When monoclinic CaK₃HP₂O₈ in #12 is calculated with r2SCAN shifted to the HSE06 gap, the zero-frequency electronic refractive index is 1.57, the high-frequency dielectric constant ε∞ is 2.47, the refractive index at 589 nm is 1.58, the optical anisotropy Δn in the long-wavelength limit is 0.025, the Δn at 589 nm is 0.026 and the Vd is 78. When CaK3HP2O8 (phase not stated) is measured, the refractive index is 1.55 (at 589 nm, middle principal value).

We ran r2SCAN+rVV10 with HSE06 band edges on Te on the Cd site in cubic Zn₃CdTe₄ in #215 (remark: further charges may be stable) and found that its zero-phonon line (ZPL) for hole capture at q = -2 is 1.41 eV, its Franck–Condon shift for hole capture at charge -2 is 0.32 eV, its average phonon energy ⟨ħω⟩ for hole trapping at a defect of charge -2 is 14 meV, its Huang–Rhys factor S (lower bound, hole capture, q = -2) is 23.1, its classical hole capture barrier (q = -2) is 0.92 eV and its photoluminescence peak energy for radiative recombination of a valence-band hole with the defect in charge state -2 is 1.09 eV.

We ran DFT-PBEsol on orthorhombic CSi₇ in #25 (remark: without LO-TO splitting) and found that its maximum zone-center phonon frequency (no LO-TO splitting) is 698 cm-1.

When trigonal Ag₂CaSrP₂ in #164 is calculated with r2SCAN shifted to the HSE06 gap, the real part of the refractive index at 589 nm with the electric field perpendicular to c is 4.02 and the nc(589 nm) is 3.64.

When CsNa4CuO2Se in P4/mmm is calculated with r2SCAN+D3(BJ), the mean atomic volume is 23.0 Å3/atom.

When monoclinic PbP₂O₆ in #14 is calculated with r2SCAN shifted to the HSE06 gap, the zero-frequency electronic refractive index is 1.73, the high-frequency dielectric constant ε∞ is 3.01, the refractive index at 589 nm is 1.76, the optical anisotropy Δn in the long-wavelength limit is 0.006, the Δn at 589 nm is 0.006 and the Vd is 47. In experiments on PbP2O6 (amorphous), the refractive index is 1.772 (at 546.06 nm, melt-quenched glass).

When VHI4 in C2/c is calculated with r2SCAN+U+rVV10, the enthalpy of formation is -0.33 eV per atom.

We ran r2SCAN+rVV10 on rhombohedral Bi₂Se₂S in #160 (300 K) and found that its lattice thermal conductivity (kL) is 2.0 W/(m·K), its isotopically pure lattice thermal conductivity is 2.0 W/(m·K), its κL at 100 nm grain size is 1.4 W/(m·K), its lattice component of thermal diffusivity is 1.4 mm²/s, its isochoric heat capacity Cv is 1.43 MJ/(m³ K) and its heat-capacity-weighted anharmonic linewidth-to-frequency ratio in percent is 3.6.

We ran DFT (r2SCAN) on rhombohedral InCuRh₂Sc₄ in #166 and found that its Re(ε) at 633 nm is -0.39 and its imaginary part of the relative permittivity at 633 nm is 6.6.

We ran hybrid DFT (HSE06) on tetragonal RuMoBaP₂ in #119 and found that its largest sphere-integrated Mo moment magnitude is 0.93 μ_B and its largest sphere-integrated Ru moment magnitude is 0.39 μ_B.

We ran DFT (r2SCAN) on Ti2GeSi in P21/m and found that its Tc assuming an effective Coulomb repulsion μ* of 0.10 is 0.00 K and its Tc assuming an effective Coulomb repulsion μ* of 0.16 is 0.00 K.

We ran DFT (r2SCAN) on hexagonal Ga₃RuY₁₀ in #194 and found that its principal component of the electric field gradient at the ruthenium site is 9.67 ×10²¹ V/m², its electric field gradient asymmetry η at the ruthenium nucleus is 0.00, its absolute value of eQV_zz/h at the ruthenium nucleus is 108 MHz, its highest NQR transition frequency for Ru is 32.3 MHz, its principal component of the electric field gradient at the gallium site is -4.04 ×10²¹ V/m² and its electric field gradient asymmetry η at the gallium nucleus is 0.80.